DFT results

| compound | symmetry | theory | result |
|---|---|---|---|
| triclinic Pd$_{13}$Se$_2$ | P-1, triclinic | r2SCAN meta-GGA | unit cell volume 231.8 Å³; number of formula units Z 1; volume per atom 15.45 Å³ |
| orthorhombic titanium orthosilicate (TiSiO$_4$) | Pmc2$_1$, orthorhombic | MACE-MPA-0 (machine-learned potential) | unit cell volume 216.2 Å³; number of formula units Z 2 |
| trigonal ZrTaTe$_4$ | P-3m1, trigonal | r²SCAN+D4 | unit cell volume 176.1 Å³; number of atoms in the cell 6; volume per atom 29.35 Å³ |
| triclinic Pm$_{16}$CrSe$_7$O$_{48}$ | P-1, triclinic | r2SCAN meta-GGA | conventional cell volume (Z = 1) 933.8 Å³ |